Calculated properties

When AgSbP2S6 (P-1) is calculated with r2SCAN+rVV10 shifted to the HSE06 gap, the calculated onset energy in excess of the band gap Eg is 0.50 eV, the lowest photon energy with direct absorption coefficient α_dir ≥ 10 μm⁻¹ is 3.07 eV, the direct optical absorption coefficient α at λ = 589 nm is 0.00 per μm and the ideal solar cell efficiency for a 0.5 μm thick absorber with direct absorption only is 10.8 %.
We ran r2SCAN+U shifted to the HSE06 gap on the zinc nickel oxide ZnNi2O4 (I4_1/amd) and found that its calculated onset energy in excess of the band gap Eg is 0.36 eV, its lowest photon energy with direct absorption coefficient α_dir ≥ 10 μm⁻¹ is 2.12 eV, its direct optical absorption coefficient α at λ = 589 nm is 8.5 per μm and its ideal solar cell efficiency for a 0.5 μm thick absorber with direct absorption only is 17.9 %.
When As2S3 (Pnma) is calculated with r2SCAN+rVV10 shifted to the HSE06 gap, the calculated onset energy in excess of the band gap Eg is 0.18 eV, the lowest photon energy with direct absorption coefficient α_dir ≥ 10 μm⁻¹ is 2.48 eV, the direct optical absorption coefficient α at λ = 589 nm is 3.2 per μm and the ideal solar cell efficiency for a 0.5 μm thick absorber with direct absorption only is 20.9 %.
When the strontium bismuth oxide Sr4Bi2O (P2_1/m) is calculated with r2SCAN shifted to the HSE06 gap+SOC, the calculated onset energy in excess of the band gap Eg is 0.00 eV, the lowest photon energy with direct absorption coefficient α_dir ≥ 10 μm⁻¹ is 1.58 eV, the direct optical absorption coefficient α at λ = 589 nm is 23 per μm and the ideal solar cell efficiency for a 0.5 μm thick absorber with direct absorption only is 1.4 %.
When NiCo3O8 (Cmc21) is calculated with r2SCAN+U shifted to the HSE06 gap, the calculated onset energy in excess of the band gap Eg is 0.15 eV, the lowest photon energy with direct absorption coefficient α_dir ≥ 10 μm⁻¹ is 2.20 eV, the direct optical absorption coefficient α at λ = 589 nm is 4.1 per μm and the ideal solar cell efficiency for a 0.5 μm thick absorber with direct absorption only is 20.6 %.
We ran r2SCAN+rVV10 shifted to the HSE06 gap on the rubidium silver platinum bromide RbAgPtBr6 (P312) and found that its calculated onset energy in excess of the band gap Eg is 0.10 eV, its lowest photon energy with direct absorption coefficient α_dir ≥ 10 μm⁻¹ is 2.31 eV, its direct optical absorption coefficient α at λ = 589 nm is 0.00 per μm and its ideal solar cell efficiency for a 0.5 μm thick absorber with direct absorption only is 11.7 %.
We ran r2SCAN shifted to the HSE06 gap on the actinium ruthenium thallium hydride AcRuTlH6 (P3m1) and found that its calculated onset energy in excess of the band gap Eg is 0.03 eV, its lowest photon energy with direct absorption coefficient α_dir ≥ 10 μm⁻¹ is 2.67 eV, its direct optical absorption coefficient α at λ = 589 nm is 0.00 per μm and its ideal solar cell efficiency for a 0.5 μm thick absorber with direct absorption only is 10.7 %.
When Tl2Y2UTe6 (C2/m) is calculated with r2SCAN+rVV10 shifted to the HSE06 gap, the calculated onset energy in excess of the band gap Eg is 0.14 eV, the lowest photon energy with direct absorption coefficient α_dir ≥ 10 μm⁻¹ is 2.42 eV, the direct optical absorption coefficient α at λ = 589 nm is 7.1 per μm and the ideal solar cell efficiency for a 0.5 μm thick absorber with direct absorption only is 27.5 %.